Crystal	Space group	Functional	Result
Li3Ga2AlSO5	P1	PBEsol	cell volume V (12 atoms) 117.6 Å³; volume per atom 9.800 Å³
Li2TiI6	R-3	r²SCAN+D3(BJ)	cell volume V (hexagonal axes) 873.9 Å³; number of formula units Z 3; volume per atom 32.37 Å³
RhAu5	C2/m	PBEsol	cell volume V 196.9 Å³; number of formula units Z 2
zinc-blende TiC	F-43m	PBEsol	cell volume V (Z = 4) 102.8 Å³